We ran DFT (LDA) on CdMgZn3STe4 (#8) (remark: doubtful: it includes the strain energy of another functional's geometry) and found that its energy of mixing from CdZn4STe4 and CdMg4STe4 in the Imm2 structure is 13.43 meV/atom.